First-principles data

Formula	Space group	Functional	D(E$_F$) [per eV per atom]
monoclinic Hf$_2$Ta$_3$Ga$_4$ intermetallic	P2$_1$/c, #14	r²SCAN	0.48